{"compound": "Sr2RbCsCl6", "space_group": "Cmmm", "method": "TPSS", "unit-cell volume [Å³]": 724.1, "number of atoms in the cell": 20}
{"compound": "WZrGe2Si2", "space_group": "C2", "method": "PET-OMat-S (machine-learned potential)", "unit-cell volume (Z = 2) [Å³]": 190.6, "volume per atom [Å³]": 15.88}